DFT results

When the (11-20) surface of Sc2SbTe (R-3m) (8.2 Å film) is calculated with DFT (LDA) (remark: doubtful: it includes the strain energy of another functional's geometry), the specific surface energy is 1.06 J m⁻².

We ran PET-MAD-S 1.6 (machine-learned potential) on a (110)-oriented tetragonal Mg-Ir compound MgIr4 surface (I4/m) (4.3 Å thin film) and found that its specific surface energy is 2.81 J m⁻².

We ran DFT-HSE06 on triclinic Hf15SiO32 (P1) and found that its calculated E_gap is 5.86 eV.

We ran DFT-r2SCAN on orthorhombic Y-Zr-Ni compound Y2ZrNi2 (Immm) and found that its Y 4d electron count per atom (filled states) is 2.1, its occupied Y 4d band centre relative to EF is -1.75 eV, its Zr 4d electron count per atom (filled states) is 3.3, its occupied Zr 4d band centre relative to EF is -1.75 eV, its Ni 3d electron count per atom (filled states) is 8.9 and its occupied Ni 3d band centre relative to EF is -2.19 eV.

When Fe2Cu3Ge (P63/mmc) is calculated with r2SCAN-L, the calculated E_gap is 0.00 eV.

When monoclinic platinum selenide Pt5Se4 (P21/c) (at 600 kelvin) is calculated with DFT-r2SCAN, the frequency at which the normalised accumulated lattice thermal conductivity reaches 50% is 48 cm^-1 and the frequency at which the normalised accumulated lattice thermal conductivity reaches 90% is 99 cm^-1.

We ran r2SCAN + spin-orbit coupling on p-type carriers in 21R-carborundum and found that its 900 K Seebeck coefficient when doped to 1e+20 carriers per cubic centimeter is 348 μV/K and its 900 K Seebeck coefficient when doped to 1e+21 carriers per cubic centimeter is 165 μV/K.

When rhombohedral scandium hafnium zirconium nitride ScHf3Zr3N8 (R-3m) is calculated with DFT-r2SCAN, the scandium 3d density of states at the Fermi energy per eV per scandium atom is 0.037, the hafnium 5d density of states at the Fermi energy per eV per hafnium atom is 0.17, the zirconium 4d density of states at the Fermi energy per eV per zirconium atom is 0.27 and the nitrogen 2p density of states at the Fermi energy per eV per nitrogen atom is 0.056.